Simulation summary

Formula & Symmetry & Case & Theory & Remark & Result \\
\hline
orthorhombic AlLi$_2$BaS$_4$ & I222 & - & PET-OMAD-S (machine-learned potential) & - & volume 21.7 Å³/atom \\
triclinic SrZnSnP$_2$O$_8$ & P$\bar{1}$ & - & r²SCAN & - & nearest neighbours (P–O) 1.51 Å; nearest neighbours (Zn–O) 1.92 Å; nearest neighbours (Sn–O) 2.09 Å; nearest neighbours (Sr–O) 2.49 Å \\
Ca2AgSi3 & Fddd & - & r²SCAN & - & formation energy -0.52 eV/atom \\
monoclinic BiSn$_2$Mg$_4$ & P2$_1$/m & - & r²SCAN & - & volume 24.8 Å³/atom \\
tetragonal ZnAgAsO$_4$ & I$\bar{4}$ & valence-band holes & r²SCAN+SOC & - & Seebeck coefficient at 900 K (doping 1e+18 per cm³) 821 μV/K; Seebeck coefficient at 900 K (doping 1e+19 per cm³) 632 μV/K; Seebeck coefficient at 900 K (doping 1e+20 per cm³) 433 μV/K; Seebeck coefficient at 900 K (doping 1e+21 per cm³) 233 μV/K \\
Sb2TeSe2 & R3m & interstitial H, in the growth that favours it most & r²SCAN+rVV10 with HSE06 band edges & - & formation energy with Fermi level at valence band top (charge +1) 1.03 eV; formation energy with Fermi level at valence band top (charge -1) 1.66 eV \\
alpha-Al2O3 & R-3c & Ti on Al's site next to Zr on Al's site & PBE0 & - & binding energy (positive if they attract) (Ti_Al(+1) + Zr_Al(+1) → Ti_Al–Zr_Al(+2)) -0.35 eV; binding energy (positive if they attract) (Ti_Al(0) + Zr_Al(+1) → Ti_Al–Zr_Al(+1)) 0.12 eV; binding energy (positive if they attract) (Ti_Al(0) + Zr_Al(0) → Ti_Al–Zr_Al(0)) 1.21 eV; binding energy (positive if they attract) (Ti_Al(-1) + Zr_Al(0) → Ti_Al–Zr_Al(-1)) 1.05 eV; binding energy (positive if they attract) (Ti_Al(-1) + Zr_Al(-1) → Ti_Al–Zr_Al(-2)) 0.67 eV \\
monoclinic Rb$_5$SbO$_5$ & C2/c & - & r²SCAN & - & energy above hull 0.0 meV/atom; cohesive energy 3.42 eV/atom; density 4.49 g/cm³; formation energy with spin-orbit coupling -1.553 eV/atom \\
amorphous Zn$_{20}$Sn$_{20}$O$_{60}$ (at.%) & - & O interstitial & HSE06 & this method failed its lab check; a learned potential made the glass & standard deviation over sites of the transition level above valence band (+1/0) 0.14 eV; standard deviation over sites of the transition level above valence band (0/-1) 0.21 eV; standard deviation over sites of the transition level above valence band (-1/-2) 0.16 eV; standard deviation over sites of the transition level above valence band (0/-2) 0.15 eV \\
orthorhombic GaMn$_3$Ti$_4$ & Pmmm & - & r²SCAN & - & states at the Fermi level 0.78 per eV per atom \\
monoclinic Al$_4$N$_3$P & Cm & - & r²SCAN & - & lowest optical phonon at the zone centre (negative if imaginary) 160.0 cm⁻¹ \\
triclinic CoSb$_2$S$_2$O$_4$F$_{12}$ & P$\bar{1}$ & - & r²SCAN+U+rVV10 & - & field gradient Vzz (Co) 9.95 ×10²¹ V/m²; field gradient's asymmetry (Co) 0.44; quadrupole coupling size (Co) 101 MHz; highest NQR line (Co) 21.2 MHz; field gradient Vzz (Sb) -7.56 ×10²¹ V/m²; field gradient's asymmetry (Sb) 0.38 \\
rhombohedral MoWSi$_3$C$_5$ & R3m & P on the C site (next to 1 Mo and 3 Si), 1-in-20 replacement & HSE06 & - & density of states within about 0.4 eV of the Fermi level 0.271 states/eV per atom \\
tetragonal V$_2$MnK$_2$O$_7$ & P$\bar{4}$2$_1$m & (0 0 1) slab, terminated by 2 K over 2 O, from the bulk band edges & r²SCAN+U & - & surface electron affinity 1.08 eV \\
hexagonal AgRbSe & P6$_3$/mmc & - & r²SCAN+rVV10 & - & distance to the next valence band 0.00 eV \\
triclinic C$_{20}$H$_{16}$N$_4$O$_{16}$Yb$_2$ & P$\bar{1}$ & - & r²SCAN+rVV10 & - & volume 9.6 Å³/atom \\
hexagonal GaN(0001)A on an InGaO$_3$(0001) substrate & - & - & r²SCAN+rVV10 with HSE06 band edges & - & valence offset (film less substrate) 0.489 eV; conduction offset (film less substrate) 0.391 eV \\
Rb3KF6 & C2/m & - & r²SCAN & - & electron mass (along b) 5.2 m_e; electron mass (along a) 23 m_e \\
monoclinic BiLuO$_4$ & C2/c & - & PBEsol & - & elastic Debye temperature 346.8 K \\
hexagonal Zn$_6$AuAg & P$\bar{6}$m2 & - & r²SCAN & - & shear modulus 42.2 GPa; Young's modulus 112 GPa; Poisson ratio 0.33; density 9.79 g/cm³; hydrostatic bulk modulus 110 GPa; universal anisotropy index 0.06 \\
ε-V$_4$Ag$_2$O$_{11}$ & - & C on the O site, Wyckoff site 4i, x = 0.32, y = 0, z = 0.36 & DD-RSH-CAM & - & transition level below conduction band (+4/+3) 2.02 eV \\
triclinic Mn$_3$NiY$_4$O$_{12}$ & P$\bar{1}$ & - & r²SCANh & - & calculated band gap 1.26 eV \\
amorphous Sn58Ge28In14 oxide & - & - & r²SCAN+rVV10 & a learned potential made the glass; this method failed its lab check; its conductivities tend to be low & Allen-Feldman thermal conductivity (600 K) 0.821 W/(m K) \\
tetragonal Ga$_{16}$Pd$_3$Y$_4$ & P4/mmm & (2 0 3) slab & r²SCAN & - & surface energy 1.05 J/m2 \\